Crystal; Space group; Case; Theory; Remark; Result
monoclinic KMoO3F; P21/m, no. 11; -; r2SCAN; -; calculated energy gap 3.62 eV
MoSi2(110)/Si(111) contact with Sb dopant atoms on interfacial Si sites; -; 1.95 x 10^14 cm^-2; HSE06; "an idealized interface; the same calculation in r2SCAN failed its lab check"; "ΦBn 0.19 eV; p-type Schottky barrier height 0.96 eV"
sinoite (disilicon dinitride oxide); -; (221) surface; r²SCAN+rVV10; may be polar; γ_surf 2.77 J/m^2
AgBiSn2S4; P2/m; -; r2SCAN; -; "C44 32.7 GPa; C55 31.3 GPa; C66 27.5 GPa; C15 -14.9 GPa; C25 8.5 GPa; C35 -5.6 GPa"
monoclinic TaVO4 (111); P2/c, no. 13; top layer O, then O and O, from the bulk band edges; r²SCAN+U; -; surface electron affinity 4.24 eV
hexagonal Li2Rh; P6/mmm, no. 191; -; r²SCAN, harmonic; -; "r2SCAN frequency of the lowest optical mode at Γ (negative values denote imaginary frequencies) 45 cm-1; r2SCAN wavenumber of the highest optical mode at Γ excluding the non-analytical term 469 cm-1; lowest phonon frequency at cell-doubling wave vectors from r2SCAN (negative values denote imaginary modes) 51 cm-1; max. imag. phonon freq. (r2SCAN, listed as negative, 0 if none) 0 cm-1; highest r2SCAN phonon frequency 537 cm-1; phonon DOS centroid (r2SCAN) 267 cm-1"
orthorhombic Mg2SiSe4; Pnma, no. 62; Si antisite on the Mg site (SiMg), 4a (0, 0, 0); r²SCAN with HSE06 band edges; -; photoluminescence linewidth at 300 K for recombination of a conduction-band electron with the defect in charge state +1 0.39 eV
Np2O(PO4)2; Cmce; -; r2SCAN; -; net magnetic moment μ 0.46 Bohr magnetons per atom